DFT results

r²SCAN+U, with Er³⁺ and U = 5 eV gives CsErO2 in P6_3/mmc (U: 5, valence: 3) a position of the highest occupied 4f level (r2SCAN+U) of -3.2 eV and a position of the lowest unoccupied 4f level (r2SCAN+U) of 5.5 eV.